Calculated properties

compound & symmetry & system & method & result \\
\hline
triclinic Te$_{2}$O$_{3}$F$_{2}$ & P-1, #2 & - & diffusion Monte Carlo on cohesion (with LDA's fixed nodes, against r2SCAN+rVV10) & correction by diffusion Monte Carlo to the cohesive energy -0.32 eV per atom \\
Na$_{4}$Ga$_{3}$Ge$_{3}$O$_{12}$(BH$_{4}$) sodalite & - & T/K = 300 & r2SCAN meta-GGA & median speed (heat carriers) 2.4 km/s \\
monoclinic Ga$_{2}$Al$_{3}$O$_{8}$ & C2/m, #12 & (0 0 1) slab, outermost layer a half layer of Al, subsurface Ga & r2SCAN meta-GGA & tensile surface stress averaged over directions -2.1 N/m \\
tetragonal La$_{2}$Pd$_{3}$Ga$_{4}$Ge & P-4m2, #115 & - & r2SCAN meta-GGA & interband ε2 (0.5 eV) 86; interband ε2 (0.75 eV) 56; interband ε2 (1 eV) 30; interband ε2 (1.25 eV) 27; interband ε2 (1.5 eV) 23; interband ε2 (2 eV) 16 \\
monoclinic La$_{4}$Pd$_{2}$Ga$_{5}$ & P2/m, #10 & - & r2SCAN meta-GGA & mean Bader basin volume (La) 23.3 Å³; mean Bader basin volume (Pd) 23.6 Å³; mean Bader basin volume (Ga) 25.0 Å³ \\
trigonal CoPt$_{2}$IrTe$_{6}$ & P-31m, #162 & - & r2SCAN+rVV10 & magnetic moment 0.00 μB/atom \\
monoclinic Sm$_{2}$TbYN$_{4}$ & P2/m, #10 & - & r2SCAN shifted to the HSE06 gap & refractive index at 589 nm (nearly perpendicular to the ab plane) 2.82; refractive index at 589 nm (along b) 2.83; refractive index at 589 nm (at 4° from a) 2.83 \\
cubic NiGa$_{4}$ & Im-3m, #229 & - & r2SCAN meta-GGA & states at the Fermi level per eV per atom of its element (Ni 3d) 0.51; states at the Fermi level per eV per atom of its element (Ga 4s) 0.066; states at the Fermi level per eV per atom of its element (Ga 4p) 0.35 \\